Simulation summary

LiBaLaBr6 [P-31c, #163] was studied in r2SCAN+rVV10, where its bromine 4p band centre (filled states only, valence band top at zero) equals -0.92 eV.

Within r2SCAN+rVV10, Fr2KLaCl6 [Fm-3m] is found to have a chlorine 3p band centre (filled states only, valence band top at zero) of -0.68 eV.

RbAgThCl6 [P-31c, #163] was studied in r2SCAN+rVV10, where its thorium 5f band centre (filled states only, valence band top at zero) equals -1.95 eV, its 3p orbital population per Cl atom (occupied states) equals 5.4 and its chlorine 3p band centre (filled states only, valence band top at zero) equals -2.33 eV.

Within r2SCAN+rVV10, BiPdCl6 [C2/m, #12] is found to have a chlorine 3p band centre (filled states only, valence band top at zero) of -2.88 eV.

CsLuZnTe2Se [Cmcm] was studied in r2SCAN+rVV10, where its selenium 4p band centre (filled states only, valence band top at zero) equals -2.76 eV.

Within r2SCAN+rVV10, K5BaNbAs4 [Cc] is found to have an arsenic 4s band centre (filled states only, valence band top at zero) of -9.20 eV, a 4p orbital population per As atom (occupied states) of 4.4 and an arsenic 4p band centre (filled states only, valence band top at zero) of -1.11 eV.

Cs3RbW2S8 [P-3m1, #164] was studied in r2SCAN+rVV10, where its sulfur 3p band centre (filled states only, valence band top at zero) equals -1.58 eV.

Within r2SCAN+rVV10, Cd2NpI8 [C2/m, #12] is found to have an iodine 5p band centre (filled states only, valence band top at zero) of -1.70 eV.

KInSnCl6 [P312, #149] was studied in r2SCAN+rVV10, where its tin 5s band centre (filled states only, valence band top at zero) equals -4.26 eV, its 5p orbital population per Sn atom (occupied states) equals 1.3, its 3p orbital population per Cl atom (occupied states) equals 5.5 and its chlorine 3p band centre (filled states only, valence band top at zero) equals -2.47 eV.

Within r2SCAN+rVV10, Fr2SnBi2 [Ibam, #72] is found to have a bismuth 6p band centre (filled states only, valence band top at zero) of -1.46 eV.

Tl2AgBr2Cl2 [Pmm2] was studied in r2SCAN+rVV10, where its bromine 4p band centre (filled states only, valence band top at zero) equals -2.08 eV, its 3p orbital population per Cl atom (occupied states) equals 5.4 and its chlorine 3p band centre (filled states only, valence band top at zero) equals -2.55 eV.

La2AgInTe5 [Cmc2_1, #36] was studied in r2SCAN+rVV10, where its indium 5s band centre (filled states only, valence band top at zero) equals -6.13 eV, its 5p orbital population per In atom (occupied states) equals 1.8, its 5s orbital population per Te atom (occupied states) equals 1.7, its tellurium 5s band centre (filled states only, valence band top at zero) equals -10.83 eV, its 5p orbital population per Te atom (occupied states) equals 4.5 and its tellurium 5p band centre (filled states only, valence band top at zero) equals -2.35 eV.